[DFT (PBEsol)] LuCoF₆ [R-3]: volume of the conventional unit cell (hexagonal axes, Z = 3) = 371.0 Å³
[DFT (PBEsol)] Pb₃ZnSTeSe₂ [Amm2] (remark: doubtful: it relaxed to a cell whose proportions differ from the given one's by over 8%): unit cell volume = 446.7 Å³, number of atoms in the cell = 16, volume per atom = 27.92 Å³
[DFT (r2SCAN)] EuBeSi₂N₄ [P-62c]: unit cell volume (Z = 2) = 191.5 Å³
[DFT (PBEsol)] TiIrP [F-43m]: unit-cell volume (12 atoms) = 189.3 Å³, volume per atom = 15.78 Å³
[HSEsol] Ti₂TaIr [P4₂/mmc]: conventional cell volume (Z = 2) = 125.0 Å³
[AM05] Nb₂Pt [I4/mcm]: cell volume (12 atoms) = 208.5 Å³, volume per atom = 17.38 Å³
[DFT (PBEsol)] KBrF₂ [C2/m]: cell volume (8 atoms) = 191.3 Å³
[DFT (r2SCAN)] NiPt(CN)₆ [Fm-3m]: unit cell volume (Z = 4) = 1126 Å³
[DFT (PBEsol)] cubic CaGeO₃ perovskite [Pm-3m]: conventional cell volume = 52.24 Å³, number of atoms in the cell = 5, volume per atom = 10.45 Å³
[DFT-LDA] ZnAgCu [I4mm]: volume of the unit cell = 80.07 Å³, number of formula units Z = 2, volume per atom = 13.35 Å³
[PBE+U] FeCrO₃ [R-3]: unit cell volume (hexagonal axes, Z = 6) = 307.8 Å³
[r²SCAN+rVV10] NaCl-type ErBi: unit cell volume (8 atoms) = 240.4 Å³